- NbNiSi (niobium nickel silicide) in F-43m: PET-OMat-S (machine-learned potential) unit cell volume 182.7 Å³, number of formula units Z 4
- MgO (magnesium oxide) in Fm-3m: RPBE cell volume V 80.64 Å³, number of formula units Z 4